Calculated properties

LiInSiO4 olivine | r2SCAN | mean Li Bader volume 3.1 Å3 | mean In Bader volume 11.7 Å3 | mean Si Bader volume 2.8 Å3 | mean O Bader volume 14.9 Å3
Nb7P4 (C2/m), (001) slab, terminated by a half layer of Nb over Nb and Nb | r2SCAN | electron work function 3.34 eV
ScVO4(101)/TiO2(110) (P42/mnm), fit 3 | r2SCAN+rVV10 with HSE06 band edges | valence-band offset (ScVO4 minus TiO2) -0.111 eV | conduction-band offset (ScVO4 minus TiO2) 0.654 eV
fluorite-type nickel disilicide, -1% isotropic strain within the (001) plane | r2SCAN+rVV10 | (ρλ)_ab 14.56 10⁻¹⁶ Ω m² | ρλ product along [001] 13.21 10⁻¹⁶ Ω m² | E(ε) − E(0) 1.444 meV atom⁻¹ | half-trace of the in-plane stress tensor (compression negative) -1.712 GPa
Cu3TaSe4(110)/YFeO3(001) stack | r2SCAN+rVV10 | shortest film–substrate distance 1.91 Å
TeSe2O6 (P21/c), electron transport | r2SCAN + spin-orbit coupling | maximum S²σ/τ at 300 K for abs(S) ≥ 100 μV/K 4.9 ×10¹⁰ W/(m K² s)
Ba2WO5 (Pnma), holes in the valence band | HSE06 + spin-orbit coupling (remark: The holes are so heavy that they may hop rather than move in bands, which the calculation assumes) | S (300 K, doping 1e+18 cm⁻³) 756 uV/K | S (300 K, doping 1e+19 cm⁻³) 558 uV/K | S (300 K, doping 1e+20 cm⁻³) 360 uV/K | S (300 K, doping 1e+21 cm⁻³) 166 uV/K
reidite (zirconium(IV) silicate) (I41/a), zirconium self-interstitial | r2SCAN with HSE06 band edges (remark: further charges may be stable) | (4+/2+) transition level above the valence band 4.38 eV | (4+/2+) transition level below the conduction band 1.60 eV
Sr3Rh2Cu (R-3c) | r2SCAN | imaginary part of the interband dielectric function at 0.5 eV 26 | imaginary part of the interband dielectric function at 0.75 eV 16 | imaginary part of the interband dielectric function at 1 eV 13 | imaginary part of the interband dielectric function at 1.25 eV 12 | imaginary part of the interband dielectric function at 1.5 eV 12 | imaginary part of the interband dielectric function at 2 eV 11
Ba6ZrS8 (Fm-3m) | r2SCAN | total magnetic moment per atom 0.00 μB/atom
C16H20S2Si2 (P21/c) | r2SCAN+rVV10 | 44 component of the elastic stiffness tensor in Voigt notation 6.0 GPa | 55 component of the elastic stiffness tensor in Voigt notation 7.6 GPa | 66 component of the elastic stiffness tensor in Voigt notation 9.7 GPa | 15 component of the elastic stiffness tensor in Voigt notation -5.8 GPa | 25 component of the elastic stiffness tensor in Voigt notation 0.5 GPa | 35 component of the elastic stiffness tensor in Voigt notation 1.3 GPa
α-quartz SiO2 (P3221), C on O's site next to F on O's site | HSE06 (remark: the host may rearrange around C_O–F_O(+3); C_O–F_O(+3) may not be converged; C_O–F_O(+1) has rearranged away from the named sites) | (3+/1+) transition level above the valence band 1.05 eV | (3+/1+) transition level below the conduction band 6.73 eV
amorphous Sn74Zn17Ge9 oxide | r2SCAN+rVV10 (remark: a learned potential made the glass; this method failed its lab check; its conductivities tend to be low) | κAF(300 K) 0.777 W/m·K | thermal diffusivity D at T = 300 K 0.315 mm²/s
gallium monophosphide, diffusion of the In_Ga-V_Ga complex, 3- charge state | r2SCAN (remark: The r2SCAN search in 216 sites also met a path whose top is at only about 2.1 eV) | 3D migration energy barrier Em 2.31 eV | highest transition state energy for dopant hopping 1.64 eV
ZrPd14In (P4/mmm) | r2SCAN | real part of the dielectric constant at a wavelength of 633 nm -6.9 | absorptive part ε2 of the complex permittivity for 633 nm light 21
TaNb3V4Al4 (Pmm2) | r2SCAN | lowest optical phonon frequency at Γ (imaginary shown as negative) 95.97 cm^-1
Ni2In (Cmcm), uniaxially strained by +3% along [100], zero transverse strain | LDA | mean density of states in a window of roughly ±0.2 eV centred on EF 0.742 states/eV per atom
Rb2TiTeO6 (Fm-3m) | r2SCAN+rVV10 | formation enthalpy -2.06 eV per atom
Nb2Ni4Al3Ge3 (I4/mmm), at a pressure of 20 GPa | optB88-vdW | mean density of states in a window of roughly ±0.4 eV centred on EF 0.323 states/eV per atom
Y3AgZn3 (C2/m) | r2SCAN | Y 4d electron count per atom (filled states) 2.3 | occupied Y 4d band centre relative to EF -1.49 eV | Ag 4d electron count per atom (filled states) 9.8 | occupied Ag 4d band centre relative to EF -5.24 eV | Zn 3d electron count per atom (filled states) 9.9 | occupied Zn 3d band centre relative to EF -7.26 eV
C28H40NiO2P2 (P-1) | r2SCAN+rVV10 | B0 10 GPa
CuPdO2 (I4122), temperature: 300 | Boltzmann equation in PET-MAD, on a structure that the potential relaxed and DFT didn't | mean phonon thermal conductivity κph at 300 K from the Peierls-Boltzmann equation with a learned interatomic potential 31.11 W/m·K | lattice thermal conductivity along the most conductive direction at 300 K from the Boltzmann transport equation with a machine-learned potential 32.61 W/m·K | κL along the lowest-κ direction at 300 K (MLIP, BTE) 28.11 W/m·K | ratio of κL along the most conductive direction to that along the least conductive at 300 K (Boltzmann transport, ML interatomic potential) 1.16 | mean phonon thermal conductivity κph at 300 K for isotopically pure material (Boltzmann transport, machine-learned force field) 32.30 W/m·K | mean relative phonon linewidth at 300 K (BTE, machine-learning potential) 0.94 %
Na2ZrS3 (C2/m) | r2SCAN | energy above the convex hull 0.0 meV atom⁻¹ | crystal binding energy relative to isolated atoms 4.50 eV per atom | D_calc 3.07 g/cm^3
Y5Ru2Zn (I4/mcm) | r2SCAN | formation enthalpy -0.32 eV per atom